DFT results

Crystal & Space group & Case & Functional & Remark & Result \\
\hline
AlVO4 & I-4 & - & DFT-r2SCAN & - & ε$_{s}$ 4.5 \\
CsCuF$_{6}$ & R$\bar{3}$ & - & DFT-r2SCAN & - & Hill shear modulus 4.62 GPa; isotropic Young's modulus in the Voigt–Reuss–Hill (VRH) scheme 12.66 GPa; elastic modulus C$_{11}$ 28.84 GPa; elastic modulus C$_{12}$ 11.82 GPa; elastic modulus C$_{13}$ 6.19 GPa; elastic modulus C$_{33}$ 39.73 GPa \\
Ca$_{3}$Ni$_{2}$Ge$_{4}$ & C2/m & - & DFT-r2SCAN & - & volume-normalized absorption cross section of a small nanosphere in water (400–700 nm) 18 μm²/μm³; volume-normalized absorption cross section of a small nanosphere in water (700–1350 nm) 7.0 μm²/μm³ \\
HfTiSnS6 & R3 & sheet, 1 layer & HSE06+D3(BJ) & doubtful & surface electron affinity 5.80 eV \\